Task: estimate the DFT (PBEsol) result for Ba2TiRuO6 in P4/mmm, tetragonal (remark: another spin order may be lower).
Answer: net magnetic moment 0.73 μB per formula unit

Q: What does r2SCAN meta-GGA give for PrY3Bi8Ta4O28 in P2/m, monoclinic (remark: 4f moments left out)?
A: The total magnetic moment per formula unit is 0.00 μB.

Task: estimate the N12 result for CoNi2Zn in P4/mmm (remark: other calculations of this phase find no net moment).
Answer: net magnetic moment 2.26 μB per formula unit

Task: estimate the r2SCAN meta-GGA result for beryllium hydride in P42/mnm, tetragonal.
Answer: magnetic moment 0.00 μB per formula unit

Task: estimate the r²SCAN+rVV10 result for ScFeO3 in P4mm, tetragonal.
Answer: net magnetic moment 0.00 μB per formula unit

Task: estimate the r2SCAN meta-GGA result for TiNb4Te4 in I4/m, tetragonal.
Answer: total spin moment 0.00 μB/formula unit

Q: What does r²SCAN+rVV10 give for ThN2H2 in P21/c, monoclinic?
A: The total magnetic moment is 0.00 μB per formula unit.

Task: estimate the r2SCAN meta-GGA result for K2NpHfO6 in Fm-3m, cubic.
Answer: total magnetic moment 0.00 μB per formula unit

Q: What does r2SCAN meta-GGA give for Gd2ZrPt5Se in I4/mmm?
A: The net moment is 0.00 μB/formula unit.

Q: What does r2SCAN meta-GGA give for BaOs2Ir4P2 in P4/mmm, tetragonal?
A: The total magnetic moment is 0.00 μB/formula unit.

Task: estimate the r2SCAN meta-GGA result for PtBi2 in Pnnm.
Answer: magnetic moment 0.00 μB per formula unit

Task: estimate the r²SCAN+rVV10 result for KFe2F6 in C2/m, monoclinic.
Answer: net moment m per formula unit 0.00 Bohr magnetons

Q: What does r2SCAN meta-GGA give for HP-bismuth oxide in P31c, trigonal?
A: The total spin moment is 0.00 μB/formula unit.

Task: estimate the r²SCAN+rVV10 result for RbMnScSe3 in Cmcm, orthorhombic.
Answer: total spin moment per formula unit 0.00 μB

Q: What does r2SCAN meta-GGA give for PbFCl-type NdSeF (remark: 4f moments left out)?
A: The net magnetisation is 0.00 μB per formula unit.

Task: estimate the r2SCAN meta-GGA result for NaZnSnBi in P212121, orthorhombic.
Answer: net magnetic moment 0.00 μB per formula unit